DFT results

Task: estimate the r2SCAN+rVV10 result for C₁₈H₂₀CuN₂O₁₀S₂ (space group P1̄).
Answer: Cu quadrupolar coupling constant CQ (absolute value) 16.7 MHz, highest nuclear quadrupole resonance frequency of copper 9.35 MHz, EFG tensor eigenvalue Vzz for S -20.6 ×10²¹ V/m², quadrupole asymmetry parameter for sulfur 0.43, S quadrupolar coupling constant CQ (absolute value) 34.6 MHz and highest nuclear quadrupole resonance frequency of sulfur 17.8 MHz

Q: What does r2SCAN+rVV10 give for InCuSe₂ (space group P4̄m2) (300 K)?
A: The lattice contribution to the thermal conductivity is 7.9 W m-1 K-1, the κL (isotopically pure) is 7.9 W m-1 K-1, the κL at 100 nm grain size is 3.4 W m-1 K-1, the lattice contribution to the thermal diffusivity is 4.8 mm²/s, the constant-volume heat capacity is 1.64 MJ/(m³ K) and the anharmonic phonon linewidth as a percentage of phonon frequency (weighted by heat capacity) is 3.9.
Measurements on InCuSe2 (I-42d) find a thermal conductivity of 3.7 W/(m K) (298 K).

Task: estimate the HSE06 with spin–orbit coupling result for TiCu₄Te₄ (space group I4̄2m).
Answer: Sa (undoped, 900 K) 218 μV K⁻¹ and intrinsic c-axis thermopower at 900 K -201 μV K⁻¹

Task: estimate the r²SCAN result for FeMnSb (space group F4̄3m).
Answer: 400–700 nm absorption cross section per volume of a sphere in water in the small-particle limit 15 μm²/μm³ and 700–1350 nm absorption cross section per volume of a sphere in water in the small-particle limit 7.3 μm²/μm³

Q: What does r2SCAN with spin–orbit coupling give for electrons in the conduction band of CuBiO₂ (space group P2₁/m) (remark: The undoped crystal's own electrons and holes change the coefficient by 10 μV/K or more up to 10¹⁸ per cm³ at 900 K, and the second set's often at heavier doping and lower temperature too. Those values hang on the gap, and on giving electrons and holes the same relaxation time. r2SCAN usually makes a gap too narrow. HSE06 gives these bands a gap of 1.75 eV)?
A: The thermoelectric power (TEP) at 900 K with doping of 1e+18 per cubic centimetre is -476 μV K⁻¹, the thermoelectric power (TEP) at 900 K with doping of 1e+19 per cubic centimetre is -357 μV K⁻¹, the thermoelectric power (TEP) at 900 K with doping of 1e+20 per cubic centimetre is -180 μV K⁻¹ and the thermoelectric power (TEP) at 900 K with doping of 1e+21 per cubic centimetre is -88 μV K⁻¹.

Task: estimate the LDA result for the (201) surface plane of Ni₃B (space group Pnma) (non-spin-polarized).
Answer: γ_surf 2.9 J/m^2

Task: estimate the r2SCAN+rVV10 result for La6As5Te (space group C2/m).
Answer: N(EF) with SOC 0.21 per eV per atom

Q: What does r2SCAN with HSE06 band edges give for the Ta₃Ni–a-ZrO₂ interface (remark: a learned potential made the glass; doubtful)?
A: The p-type barrier height is 4.00 eV.

Task: estimate the r²SCAN result for Sn₃ZnIr₄Sr₂ (space group P4̄m2).
Answer: bare intraband plasma frequency ħω_p 3.51 eV, minimum unscreened ħω_p over polarizations 2.95 eV, lowest volume plasmon energy Ep 13.09 eV, plasmonic figure of merit −ε′/ε″ at 633 nm 0.13, solar energy absorption of an opaque layer 42 % and daylight transmittance of a 10 nm film 26 %

Q: What does r²SCAN give for In₂RuSc₅ (space group Pbam)?
A: The hyperbolic window width is 0.00 eV and the average interband dielectric loss factor ε″ over the 800–2500 nm band is 38.

Task: estimate the GGA-PBEsol result for Pb₃SnBa₂Te₆ (space group Cm).
Answer: CBM effective mass 0.17 mₑ

Task: estimate the r²SCAN result for Pb₃Pt₄Ti₄Si (space group Amm2).
Answer: lowest optical phonon frequency at Γ (imaginary shown as negative) 65.57 cm⁻¹, average lattice thermal conductivity at 300 K 7.510 W m-1 K-1 and lattice thermal conductivity (κxx + κyy + κzz)/3 at 300 K with one isotope per element 7.547 W m-1 K-1

Q: What does r²SCAN give for Al₂Cs₃H₉ (space group P6₃/mmc)?
A: The mh (∥ ab) is 3.6 mₑ and the hole effective mass along [001] is 3.7 mₑ.

Q: What does r²SCAN give for Sn₂Al₂Ca (space group P3̄m1)?
A: The V/N is 26 Å³/atom.

Q: What does revPBE0 give for orthorhombic perovskite NbKO₃ (+3% [001]/[100] shear strain) (remark: doubtful: the cells may differ in a second way, such as a distortion that only some of them made, so their differences needn't come from the stated change)?
A: The calculated bandgap energy is 4.4 eV.

Q: What does Boltzmann equation in r2SCAN+U give for CuLuO₃ (space group Pnma)?
A: The relative contribution of phonon coherences to the lattice thermal conductivity at 300 K (BTE, r2SCAN+U) is 4.43 %, the lattice thermal conductivity anisotropy κ_max/κ_min at 300 K (r2SCAN+U, BTE) is 2.03, the lattice thermal conductivity along the least conductive direction at 300 K (BTE, r2SCAN+U) is 5.01 W m-1 K-1, the r2SCAN+U BTE mode-averaged phonon linewidth normalized by frequency at 300 K is 1.57 % and the directionally averaged κL at 300 K (BTE, r2SCAN+U) is 7.12 W m-1 K-1.